{"compound": "YPO", "space_group": "Pnma", "method": "DFT-r2SCAN", "second-order elastic constant C11 [GPa]": 320, "second-order elastic constant C12 [GPa]": 50.6, "second-order elastic constant C13 [GPa]": 52.2, "second-order elastic constant C22 [GPa]": 307, "second-order elastic constant C23 [GPa]": 49.2, "second-order elastic constant C33 [GPa]": 269}
{"compound": "triclinic C₁₀H₁₂S₄", "space_group": "P1̄", "method": "r²SCAN+rVV10", "second-order elastic constant C44 [GPa]": 8.1, "second-order elastic constant C55 [GPa]": 16.0, "second-order elastic constant C66 [GPa]": 5.5, "second-order elastic constant C14 [GPa]": -3.5, "second-order elastic constant C15 [GPa]": 11.9, "second-order elastic constant C16 [GPa]": -5.0}
{"compound": "orthorhombic Rh₃CaSi₂", "space_group": "Imma", "method": "DFT-r2SCAN", "second-order elastic constant C44 [GPa]": 93.9, "second-order elastic constant C55 [GPa]": 82.8, "second-order elastic constant C66 [GPa]": 78.4}
{"compound": "RbTbCdTe3", "space_group": "Cmcm", "method": "r²SCAN+rVV10", "second-order elastic constant C44 [GPa]": 5.0, "second-order elastic constant C55 [GPa]": 19.2, "second-order elastic constant C66 [GPa]": 16.3}